First-principles data

EAM (force field) run on Ta4Ag7PdCu4 in I4mm (remark: doubtful: it relaxed to a cell whose proportions differ from the given one's by over 8%) finished: unit cell volume = 513.5 Å³, number of formula units Z = 2
HSE06 run on BaW2O6 in Cmcm finished: unit cell volume = 502.2 Å³, number of formula units Z = 4, volume per atom = 13.95 Å³
PBEsol run on InGaAlAs3 in P3m1 finished: unit cell volume = 147.4 Å³, number of atoms in the cell = 6
r2SCAN run on VAu in Cmmm finished: cell volume (8 atoms) = 122.6 Å³
r2SCAN run on BaMgGa3 in F222 finished: volume of the unit cell (20 atoms) = 473.6 Å³
r2SCAN run on Zr4PtSi2 in Cmmm finished: unit-cell volume (Z = 2) = 263.3 Å³
HSE06 run on La2CuInSe5 in Pnma finished: unit cell volume (Z = 4) = 879.5 Å³
r2SCAN+rVV10 run on KSr2YPtZn3 in P-6m2 finished: unit-cell volume (16 atoms) = 519.7 Å³
PBEsol run on YInGaAlP4 in Pm finished: cell volume V (8 atoms) = 190.6 Å³
HSE06 run on CoV2S4 in C2/m finished: conventional cell volume (14 atoms) = 198.0 Å³
r2SCAN run on Sr2PbNbO6 in P4/mmm finished: cell volume V (10 atoms) = 147.4 Å³
r2SCAN run on CrMn2AlB4 in Pmmm finished: cell volume V = 71.84 Å³, number of atoms in the cell = 8
PET-OMat-S (machine-learned potential) run on β-lithium aluminide finished: unit cell volume (Z = 8) = 254.6 Å³, volume per atom = 15.92 Å³
PBEsol run on Co2ZnSi in Fm-3m finished: cell volume V = 171.3 Å³, number of formula units Z = 4
PBE+D3(BJ) run on ZnSn3O4 in Pmm2 finished: cell volume V (Z = 1) = 139.3 Å³
r2SCAN run on CaYPd6B in F-43m finished: unit-cell volume = 574.2 Å³, number of atoms in the cell = 36
HSE06 run on InGa2P3 in C2/m finished: cell volume V (24 atoms) = 533.0 Å³, volume per atom = 22.21 Å³
AM05 run on LaAlSe2 in Cm finished: unit cell volume = 385.3 Å³, number of formula units Z = 4
r2SCAN run on CuMnSnSe4 in Imma finished: unit cell volume (28 atoms) = 630.0 Å³
PBEsol run on ditungsten carbide (W2C) in Pnnm finished: conventional cell volume = 73.94 Å³, number of atoms in the cell = 6
r2SCAN+D3(BJ) run on HfPtS4 in P-3m1 finished: volume of the conventional unit cell (12 atoms) = 243.9 Å³
WC run on TaMn2Ga in P4/mmm finished: conventional cell volume = 52.87 Å³, number of formula units Z = 1
optB86b-vdW run on indium antimonide (InSb) finished: unit cell volume (Z = 4) = 283.6 Å³, volume per atom = 35.45 Å³
r2SCAN run on La2Zn3In in Fmmm finished: conventional cell volume (48 atoms) = 1183 Å³
r2SCAN+rVV10 run on Cd3GaSb3 in P-1 finished: cell volume (Z = 2) = 418.6 Å³
r2SCAN run on Ca7In3N2 in Cmmm finished: unit cell volume = 589.9 Å³, number of atoms in the cell = 24
optPBE-vdW run on Ta5NbSi4 in P4/m finished: unit cell volume = 160.5 Å³, number of formula units Z = 1
GAM run on TaNiSi in Pnma finished: volume of the conventional unit cell (12 atoms) = 156.3 Å³
LDA run on K4SeSO6 in P3m1 finished: volume of the unit cell = 202.8 Å³, number of formula units Z = 1
HSE06 run on cristobalite-type PNO in I2_12_12_1 finished: volume of the unit cell = 152.0 Å³, number of formula units Z = 4
PET-OMAD-S (machine-learned potential) run on Ta3MoVC5 in R3m finished: unit cell volume (hexagonal axes, 30 atoms) = 310.7 Å³, volume per atom = 10.36 Å³
r2SCAN+rVV10 run on WSe5 in P1 finished: unit cell volume = 1739 Å³, number of formula units Z = 12